With PBE+U, we obtain for MnBO3 in C2/c a volume of the conventional unit cell of 190.6 Å³ and a number of atoms in the cell of 20.

With SevenNet-0+D3(BJ) (machine-learned potential), we obtain for GaBSb2 in P-4m2 a cell volume of 89.08 Å³ and a number of formula units Z of 1.

Calculations on LuFe10Si2 in Immm with r2SCAN yield a conventional cell volume (Z = 2) of 330.7 Å³ and a volume per atom of 12.72 Å³.

With r2SCAN, we obtain for AgAu2Al3O6 in C2/m, no. 12 a unit-cell volume of 266.2 Å³ and a number of atoms in the cell of 24.

Calculations on In2Ga2AsP3 in R3m with PET-OMat-S (machine-learned potential) yield a cell volume V (hexagonal axes) of 593.0 Å³ and a number of formula units Z of 3.

With r2SCAN, we obtain for CsPb in I4_1/acd, no. 142 a volume of the unit cell of 3137 Å³ and a number of atoms in the cell of 64.

Calculations on Zr35TiNi11BiN12 in Pmm2 with r2SCAN yield a cell volume V of 979.8 Å³ and a number of atoms in the cell of 60.

With N12, we obtain for Sc3Mn2IrSn2Ge in Pm, no. 6 a volume of the conventional unit cell of 158.5 Å³ and a number of atoms in the cell of 9.

Calculations on Ta3Mo2 in I4/mmm, no. 139 with HSE06 yield a volume of the unit cell of 168.3 Å³ and a number of atoms in the cell of 10.

With PBE+D3, we obtain for Ge2CO2 in I-4m2 a unit cell volume (Z = 2) of 123.7 Å³ and a volume per atom of 12.37 Å³.

Calculations on ZrTiS4 in P2/m, no. 10 with MACE-MPA-0+D3(BJ) (machine-learned potential) yield a unit cell volume of 124.4 Å³ and a number of formula units Z of 1.

Calculations on ScNbPS2 in R3m with PBE+D3(BJ) yield a cell volume V (hexagonal axes) of 278.6 Å³ and a number of formula units Z of 3.

With r2SCAN+rVV10, we obtain for Cs6MgBr8 in Fm-3m, no. 225 a conventional cell volume (60 atoms) of 2816 Å³.

With PBE, we obtain for Heusler Ni2MnSn in Fm-3m a unit cell volume (16 atoms) of 222.4 Å³.

Calculations on TaW2Re4 in I4mm, no. 107 with PET-MAD-S 1.6 (machine-learned potential) yield a conventional cell volume (14 atoms) of 216.2 Å³.

Calculations on MoTcO5 in P-62m, no. 189 with r2SCAN+U yield a conventional cell volume of 314.8 Å³ and a number of atoms in the cell of 21.